First-principles data

| crystal | symmetry | functional | volume per atom [Å3/atom] |
|---|---|---|---|
| C₃₇W₃₅ | Cm | LDA | 10 |